GaTiF₆ (R3̄) by SevenNet-0 (machine-learned potential) => unit cell volume (hexagonal axes) 342.6 Å³, number of atoms in the cell 24, volume per atom 14.27 Å³
CrNiAgF₆ (F4̄3m) by DFT-PBE => unit cell volume (Z = 4) 488.5 Å³
Pu₃PtK₂O₁₂ (P1) by DFT-r2SCAN => unit cell volume 325.1 Å³, number of atoms in the cell 18, volume per atom 18.06 Å³
ordered BiBr₁.₅Cl₁.₅ (P3̄1m) by r2SCAN+rVV10 => unit cell volume 529.0 Å³, number of atoms in the cell 16
Ni₆FeMn (P4/mmm) by DFT (LDA) => unit cell volume (Z = 1) 82.66 Å³, volume per atom 10.33 Å³
K3NpZr2Te6 (P-1) by r2SCAN+rVV10 => unit cell volume 395.8 Å³, number of formula units Z 1
Mg₂Ca₂Sr₂Sb₃As (Cm) by MACE-MPA-0 (machine-learned potential) => unit cell volume 612.4 Å³, number of formula units Z 2
YNa₃H₂O₂ (R3̄m) by DFT-r2SCAN => unit cell volume (hexagonal axes) 338.2 Å³, number of formula units Z 3
BaCa2Cu (Cmcm) by DFT-r2SCAN => unit cell volume 605.1 Å³, number of atoms in the cell 16, volume per atom 37.82 Å³
LaBa₂SbO₆ (R3̄) by revTPSS => unit cell volume (hexagonal axes) 485.9 Å³, number of atoms in the cell 30, volume per atom 16.20 Å³
Ta5VCrGa (Pmm2) by MACE-MPA-0 (machine-learned potential) => unit cell volume 131.1 Å³, number of atoms in the cell 8, volume per atom 16.39 Å³
FeInCl3 (C2/c) by r2SCAN+U+rVV10 => unit cell volume 473.0 Å³, number of atoms in the cell 20